- CsPO2F2 (space group Pnma): r²SCAN cell volume V 457.7 Å³, number of formula units Z 4
- ZrRuIrAl (space group Imm2): MACE-MPA-0 (machine-learned potential) unit-cell volume (Z = 2) 125.9 Å³
- Nb9BiO25 (space group I-4): r²SCAN cell volume 966.7 Å³, number of formula units Z 2, volume per atom 13.81 Å³
- Ti6Nb3NiPd2 (space group Cmmm): PBEsol unit-cell volume (Z = 2) 374.8 Å³
- iron monoboride (space group Pnma): PBEsol volume of the conventional unit cell 61.86 Å³, number of atoms in the cell 8
- NbSn2 (space group I4/mcm): r²SCAN unit cell volume (12 atoms) 269.6 Å³
- SiBr4 (space group I-43m): PET-MAD-S 1.6+D3(BJ) (machine-learned potential) conventional cell volume 381.1 Å³, number of atoms in the cell 10
- TiWC2 (space group P-6): optB86b-vdW cell volume (12 atoms) 134.6 Å³
- AgCo6W3Nb3 (space group Cm): PET-OMat-S (machine-learned potential) cell volume V 360.1 Å³, number of formula units Z 2
- SnCdBeSiP4 (space group I-4): HSE06 cell volume V (16 atoms) 330.1 Å³
- AlGaAs2 (space group P3m1): GFN1-xTB (tight binding) unit-cell volume 182.5 Å³, number of formula units Z 2
- Ni8PtCo2 (space group C2/m): MACE-MPA-0 (machine-learned potential) cell volume V (Z = 2) 251.4 Å³
- AlPbSiH (space group P3m1): r²SCAN+rVV10 volume of the conventional unit cell (Z = 1) 74.21 Å³
- Ge5Sn (space group Imm2): PBE volume of the conventional unit cell (12 atoms) 310.0 Å³, volume per atom 25.84 Å³
- K2RbSi3B2O10Cl (space group P1): r²SCAN unit cell volume (Z = 1) 263.5 Å³
- LaTe2 (space group Pa-3): r²SCAN+D3(BJ) volume of the unit cell 465.8 Å³, number of atoms in the cell 12